At the HSE06 level, Ti$_3$Te$_2$O$_{12}$ in P321, no. 150 shows a theoretical band gap of 3.70 eV.

In the lab, SnO2 (rutile, P42/mnm) shows a band gap of 3.5 eV. According to MS0, SnO2 in C2/m has a theoretical band gap of 1.93 eV.

At the DSH level, Cu2AgInTiSe4 in P-42m, tetragonal shows a theoretical band gap of 2.28 eV.

At the HSE06 level, a randomly mixed alloy of GdSc$_{0.5}$Ti$_{0.5}$O$_3$ in Pnma, no. 62 shows a theoretical band gap of 2.33 eV.

According to HSE06, NbMoAl6 in P4/mmm (-3% uniaxial strain along [001]) has a theoretical band gap of 0.00 eV.

At the r²SCANh level, C$_{10}$H$_6$S$_2$ in P$\bar{1}$, no. 2 (under an applied pressure of 1 GPa) shows a theoretical band gap of 3.18 eV.

In experiments on Sb2O5 (phase not stated), the band gap is 3.0 eV (anodic passive film on the metal). According to HSE06, antimonic oxide in C2/c, no. 15 has a theoretical band gap of 2.41 eV.

At the HSE06 level, PuScI$_6$ in C2/m, no. 12 shows a theoretical band gap of 2.37 eV.